Simulation summary

| Compound | Symmetry | Theory | Remark | Alloy formation enthalpy from the R-3m parent compounds FrLuS2 and FrYS2 [meV atom⁻¹] |
|---|---|---|---|---|
| monoclinic Fr3Y2LuS6 | C2/m | vdW-DF-cx | doubtful: it includes the strain energy of another functional's geometry | 0.657 |